Simulation summary

[r²SCAN] orthorhombic KSr(BH₄)₃ (Pna2₁): energy separation between the two highest valence bands = 0.00 eV